Computed values

Within r2SCAN, BaSr5Au6 [Cmmm] is found to have a visible light transmittance of a 10 nm film of 64 %, an energy width ΔE of the hyperbolic window of 0.00 eV and a mean ε2 over 800–2500 nm (interband only, no Drude term) of 7.8.

Within r2SCAN, AgLa [Pnma, orthorhombic] is found to have a visible light transmittance of a 10 nm film of 38 %, an energy width ΔE of the hyperbolic window of 0.00 eV and a mean ε2 over 800–2500 nm (interband only, no Drude term) of 45.

Cu6BaAs4 [I4/mmm, tetragonal] was studied in r2SCAN, where its visible light transmittance of a 10 nm film equals 76 %, its energy width ΔE of the hyperbolic window equals 0.00 eV and its mean ε2 over 800–2500 nm (interband only, no Drude term) equals 28.

Within r2SCAN+rVV10, InMgTe2 [R-3m, rhombohedral] is found to have a visible light transmittance of a 10 nm film of 33 %, an energy width ΔE of the hyperbolic window of 0.00 eV and a mean ε2 over 800–2500 nm (interband only, no Drude term) of 0.72.

Within r2SCAN, ReAcH9 [P63/mmc, hexagonal] is found to have a visible light transmittance of a 10 nm film of 62 %, an energy width ΔE of the hyperbolic window of 1.05 eV and a mean ε2 over 800–2500 nm (interband only, no Drude term) of 3.1.

Within r2SCAN, TiAlN2 [P4/mmm, tetragonal] is found to have a visible light transmittance of a 10 nm film of 91 %, an energy width ΔE of the hyperbolic window of 0.10 eV and a mean ε2 over 800–2500 nm (interband only, no Drude term) of 1.6.

Within r2SCAN, Ag4Mg4Sr3 [Immm, orthorhombic] is found to have a visible light transmittance of a 10 nm film of 42 %, an energy width ΔE of the hyperbolic window of 0.00 eV and a mean ε2 over 800–2500 nm (interband only, no Drude term) of 47.

Within r2SCAN, Ag2SrBaO4 [I4/mmm, tetragonal] is found to have a visible light transmittance of a 10 nm film of 89 %, an energy width ΔE of the hyperbolic window of 1.76 eV and a mean ε2 over 800–2500 nm (interband only, no Drude term) of 0.20.

Ag2Ca3Sr2 [C2/m, monoclinic] was studied in r2SCAN, where its visible light transmittance of a 10 nm film equals 58 %, its energy width ΔE of the hyperbolic window equals 0.00 eV and its mean ε2 over 800–2500 nm (interband only, no Drude term) equals 29.

La2NCl [R-3m, rhombohedral] was studied in r2SCAN, where its visible light transmittance of a 10 nm film equals 69 %, its energy width ΔE of the hyperbolic window equals 0.00 eV and its mean ε2 over 800–2500 nm (interband only, no Drude term) equals 24.

Within r2SCAN, AlGa5Ru6 [Cmmm, orthorhombic] is found to have a visible light transmittance of a 10 nm film of 53 %, an energy width ΔE of the hyperbolic window of 0.00 eV and a mean ε2 over 800–2500 nm (interband only, no Drude term) of 7.9.